First-principles data

Q: What does DFT-PBE give for monoclinic CrCl3?
A: The unit cell volume is 429.3 Å³ and the number of atoms in the cell is 16.

Task: estimate the DFT (r2SCAN) result for CoRh2Si2 in P-3m1.
Answer: unit cell volume 64.60 Å³ and number of atoms in the cell 5

Task: estimate the SevenNet-l3i5 (machine-learned potential) result for La2Ni4CoSi3 in P-4m2.
Answer: unit cell volume 159.3 Å³ and number of formula units Z 1

Q: What does DFT (r2SCAN) give for hcp Ru in P63/mmc?
A: The unit cell volume is 27.14 Å³ and the number of atoms in the cell is 2.

Q: What does r2SCAN+rVV10 give for LiY6Al3S14 in P3?
A: The unit cell volume (24 atoms) is 486.5 Å³.

Task: estimate the vdW-DF-cx result for Li2NiIn in F-43m.
Answer: unit cell volume (Z = 4) 238.3 Å³ and volume per atom 14.89 Å³

Q: What does optB88-vdW give for Cs2GeS3 in C2/m?
A: The unit cell volume (24 atoms) is 816.4 Å³.

Q: What does DFT (r2SCAN) give for Mn2Pt5Zn in Pbam?
A: The unit cell volume is 235.7 Å³ and the number of formula units Z is 2.